DFT results

With r²SCAN, we obtain for monoclinic Sr₃NiC₄ (space group C2/m) a single-crystal elastic constant C46 of 12.0 GPa.
With r²SCAN, we obtain for tetragonal ScNi₂RhB (space group P4/mmm) a single-crystal elastic constant C11 of 306 GPa, a single-crystal elastic constant C12 of 126 GPa, a single-crystal elastic constant C13 of 110 GPa, a single-crystal elastic constant C33 of 377 GPa and a single-crystal elastic constant C66 of 19.5 GPa.
With r²SCAN, we obtain for orthorhombic CoNi (space group Pmmn) a single-crystal elastic constant C44 of 90.1 GPa, a single-crystal elastic constant C55 of 79.2 GPa and a single-crystal elastic constant C66 of 76.8 GPa.
Calculations on triclinic C₁₁H₁₂ClN₃O (space group P1̄) with r²SCAN+rVV10 yield a single-crystal elastic constant C45 of -1.2 GPa, a single-crystal elastic constant C46 of -3.0 GPa and a single-crystal elastic constant C56 of -1.0 GPa.
Calculations on weberite-type La₃TaO₇ (space group Cmcm) with r²SCAN yield a single-crystal elastic constant C11 of 207 GPa, a single-crystal elastic constant C12 of 97.9 GPa, a single-crystal elastic constant C13 of 95.7 GPa, a single-crystal elastic constant C22 of 247 GPa, a single-crystal elastic constant C23 of 115 GPa and a single-crystal elastic constant C33 of 292 GPa.
With r²SCAN, we obtain for Sr2Mg3 (space group Fdd2) a single-crystal elastic constant C11 of 36.8 GPa, a single-crystal elastic constant C12 of 18.3 GPa, a single-crystal elastic constant C13 of 11.9 GPa, a single-crystal elastic constant C22 of 30.2 GPa, a single-crystal elastic constant C23 of 18.6 GPa and a single-crystal elastic constant C33 of 36.7 GPa.
Calculations on orthorhombic CaLaPdCu (space group Amm2) with r²SCAN yield a single-crystal elastic constant C44 of 22.3 GPa, a single-crystal elastic constant C55 of 25.8 GPa and a single-crystal elastic constant C66 of 18.0 GPa.
With r²SCAN, we obtain for cubic TiCrMnIr (space group F4̄3m) a single-crystal elastic constant C11 of 269 GPa, a single-crystal elastic constant C12 of 117 GPa and a single-crystal elastic constant C44 of 123 GPa.
Calculations on orthorhombic Ba₂NiRhSn₄ (space group Amm2) with r²SCAN yield a single-crystal elastic constant C44 of 15.4 GPa, a single-crystal elastic constant C55 of 23.4 GPa and a single-crystal elastic constant C66 of 49.3 GPa.
Calculations on orthorhombic Sr₂Rh₂Zn (space group Immm) with r²SCAN yield a single-crystal elastic constant C44 of 20.9 GPa, a single-crystal elastic constant C55 of 23.6 GPa and a single-crystal elastic constant C66 of 39.0 GPa.
With r²SCAN+U, we obtain for monoclinic LaZnFeSnO₆ (space group Pc) a single-crystal elastic constant C46 of -6.6 GPa.
With r²SCAN+rVV10, we obtain for monoclinic C₆H₆ClN₅ (space group P2₁) a single-crystal elastic constant C44 of 6.9 GPa, a single-crystal elastic constant C55 of 15.8 GPa, a single-crystal elastic constant C66 of 9.6 GPa, a single-crystal elastic constant C15 of 9.2 GPa, a single-crystal elastic constant C25 of -0.9 GPa and a single-crystal elastic constant C35 of 8.3 GPa.